Formula  Symmetry  Functional  Result
tetragonal NaAgSc₂Se₄  P4/mmm  PET-MAD-S 1.6 (machine-learned potential)  unit cell volume 172.3 Å³; number of atoms in the cell 8
Mo₆Co₇ mu phase  -  DFT-PBEsol  unit cell volume (hexagonal axes) 478.1 Å³; number of formula units Z 3
trigonal InGaAlAs₃  P3m1  BLYP  unit cell volume 163.8 Å³; number of formula units Z 1
tetragonal Cu₂GaBSe₄  I4̄  DFT (r2SCAN)  unit cell volume 308.6 Å³; number of atoms in the cell 16; volume per atom 19.29 Å³
orthorhombic TaIr  Pmma  DFT-PBEsol  unit cell volume 187.8 Å³; number of atoms in the cell 12
PtSnMoS6  P312  rVV10  unit cell volume 194.0 Å³; number of formula units Z 1
tetragonal Ce₂InO₂  I4/mmm  r2SCAN+rVV10  unit cell volume 214.6 Å³; number of formula units Z 2
ZrGeO4  Cmmm  PET-OMat-S (machine-learned potential)  unit cell volume 137.6 Å³; number of atoms in the cell 12